{"compound": "ZrO2: monoclinic ZrO2 with 1 C, 1 N and 1 H added, and 1 O removed, structure 9e8b11", "method": "r²SCAN", "relative energy (starting structure = 0) [eV]": -3.13}
{"compound": "HfO2: monoclinic HfO2 with 3 H added, in charge state +1, structure 62d794", "method": "PBEsol", "relative energy (starting structure = 0) [eV]": -0.92}
{"compound": "Si: the Si(001) surface with 1 P and 1 H added, and 3 Si removed, structure ed28ac", "method": "PBEsol", "relative energy (starting structure = 0) [eV]": -0.18}
{"compound": "Cu: the Cu(100) surface with 2 Cu and 1 Si added, structure d6f9d0", "method": "PBEsol", "relative energy (starting structure = 0) [eV]": -0.48}